Calculated properties

Calculations on SrCu2 intermetallic (I41/amd) with r²SCAN yield a unit-cell volume of 263.9 Å³ and a number of formula units Z of 4.
With PET-OMat-S (machine-learned potential), we obtain for the indium aluminum antimonide In2AlSb3 (I-4m2) a unit cell volume (Z = 2) of 411.3 Å³.
With r2SCAN+rVV10, we obtain for Fr2RaI4 (C2/m) a unit-cell volume (Z = 2) of 744.5 Å³ and a volume per atom of 53.18 Å³.
With r2SCAN+U, we obtain for the manganese vanadium oxide Mn2V3O8 (P63) a cell volume V (Z = 2) of 288.9 Å³.